Rb₂CuSb (Cmcm) by PBE → unit cell volume 598.9 Å³, number of formula units Z 4
LiCuO (I4/mmm) by r2SCAN+rVV10 → cell volume (Z = 8) 265.9 Å³, volume per atom 11.08 Å³
Hf₂ZrNbO₈ (Amm2) by PBEsol → cell volume (Z = 2) 258.9 Å³
HgZnSTe (R3m) by MACE-MPA-0 (machine-learned potential) → volume of the unit cell (hexagonal axes) 339.4 Å³, number of formula units Z 3, volume per atom 28.29 Å³
Li₂Mn₂OS₂ (I4/mmm) by r2SCAN → cell volume (14 atoms) 210.1 Å³, volume per atom 15.01 Å³
Mg₂InGa₃O₈ (R-3m) by PBEsol → cell volume V (hexagonal axes) 463.1 Å³, number of formula units Z 3
Gd2Ti2O7 (Fd-3m) by r2SCAN → unit cell volume (88 atoms) 1054 Å³
Pt2Cu3 (C2/m) by AM05 → conventional cell volume (10 atoms) 128.7 Å³